First-principles data

r²SCAN shifted to the HSE06 gap gives CsLiY2O4 (space group Cmcm) an onset of direct absorption at 1 per μm of 5.48 eV, a computed onset above band gap of 0.38 eV, an onset of direct absorption at 10 per μm of 5.94 eV, a direct absorption at 589 nm of 0.00 per μm and an efficiency of an ideal solar cell 0.5 μm thick by direct absorption of 0.0 %.